Computed values

r2SCAN predicts that Rb₂AsF₅ [Cmcm] has a density of states effective mass for electrons of 2.4 m0, a NC (300 K) of 9.5e+19 cm⁻³, an energy offset of the second conduction band from the first of 0.02 eV, a hole effective mass mp* of 19 m0, an effective hole mass for density of states calculations of 23 m0 and an effective density of states for holes at T = 300 K of 2.8e+21 cm⁻³. r2SCAN gives Rb2Mo2O7 [P-1] a density of states effective mass for electrons of 10 m0, a NC (300 K) of 8.2e+20 cm⁻³, an energy offset of the second conduction band from the first of 0.08 eV, a hole effective mass mp* of 14 m0, an effective hole mass for density of states calculations of 12 m0 and an effective density of states for holes at T = 300 K of 1.1e+21 cm⁻³. r2SCAN predicts that Mg₂TaPt₃Sb₃ [Cc] has a density of states effective mass for electrons of 0.22 m0, a NC (300 K) of 2.5e+18 cm⁻³, an energy offset of the second conduction band from the first of 0.93 eV, a hole effective mass mp* of 0.44 m0, an effective hole mass for density of states calculations of 0.55 m0 and an effective density of states for holes at T = 300 K of 1e+19 cm⁻³. r2SCAN+rVV10 gives BaSr₃S₄ [Cmmm] a density of states effective mass for electrons of 0.81 m0, a NC (300 K) of 1.8e+19 cm⁻³, an energy offset of the second conduction band from the first of 0.03 eV, a hole effective mass mp* of 0.93 m0, an effective hole mass for density of states calculations of 1.8 m0 and an effective density of states for holes at T = 300 K of 6.1e+19 cm⁻³. r2SCAN+rVV10 gives UI₂F [R3m] a density of states effective mass for electrons of 0.61 m0, a NC (300 K) of 1.2e+19 cm⁻³, a splitting between the lowest CB and the next like-spin CB of 0.64 eV, an energy of the opposite-spin conduction band minimum above the CBM of 0.65 eV, a hole effective mass mp* of 6.9 m0 and an effective hole mass for density of states calculations of 7.6 m0. r2SCAN+U predicts that Li₄MnSiO₆ [C2] has a density of states effective mass for electrons of 24 m0, a NC (300 K) of 2.9e+21 cm⁻³, a splitting between the lowest CB and the next like-spin CB of 0.06 eV, a hole effective mass mp* of 6.4 m0, an effective hole mass for density of states calculations of 8.1 m0 and an effective density of states for holes at T = 300 K of 5.8e+20 cm⁻³. r2SCAN+U gives TmYCr₂O₈ [F222] a density of states effective mass for electrons of 5.8 m0, a NC (300 K) of 3.5e+20 cm⁻³, a splitting between the lowest CB and the next like-spin CB of 0.26 eV, an energy of the opposite-spin conduction band minimum above the CBM of 0.66 eV, a hole effective mass mp* of 5.0 m0 and an effective hole mass for density of states calculations of 6.2 m0. r2SCAN+rVV10 gives ZnInAlSe₄ [I4̄] a density of states effective mass for electrons of 0.19 m0, a NC (300 K) of 2.1e+18 cm⁻³, an energy offset of the second conduction band from the first of 0.88 eV, a hole effective mass mp* of 0.76 m0, an effective hole mass for density of states calculations of 2.4 m0 and an effective density of states for holes at T = 300 K of 9.1e+19 cm⁻³. r2SCAN+rVV10 gives C9H16N3O5P [P-1] a density of states effective mass for electrons of 11 m0, a NC (300 K) of 8.9e+20 cm⁻³, an energy offset of the second conduction band from the first of 0.20 eV, a hole effective mass mp* of 28 m0, an effective hole mass for density of states calculations of 15 m0 and an effective density of states for holes at T = 300 K of 1.4e+21 cm⁻³. r2SCAN gives KNa₄Cl₅ [R3̄m] a density of states effective mass for electrons of 0.43 m0, a NC (300 K) of 7e+18 cm⁻³, an energy offset of the second conduction band from the first of 0.52 eV, a hole effective mass mp* of 6.2 m0, an effective hole mass for density of states calculations of 5.9 m0 and an effective density of states for holes at T = 300 K of 3.6e+20 cm⁻³. r2SCAN+rVV10 gives Ba₂Ag₂SeS₂ [C2/m] a density of states effective mass for electrons of 0.36 m0, a NC (300 K) of 5.5e+18 cm⁻³, an energy offset of the second conduction band from the first of 1.52 eV, a hole effective mass mp* of 0.92 m0, an effective hole mass for density of states calculations of 1.2 m0 and an effective density of states for holes at T = 300 K of 3.5e+19 cm⁻³. r2SCAN+U+rVV10 predicts that Rb2KMn3Br9 [R-3m] has a density of states effective mass for electrons of 1.3 m0, a NC (300 K) of 3.7e+19 cm⁻³, a splitting between the lowest CB and the next like-spin CB of 0.04 eV, a hole effective mass mp* of 3.6 m0, an effective hole mass for density of states calculations of 8.1 m0 and an effective density of states for holes at T = 300 K of 5.8e+20 cm⁻³.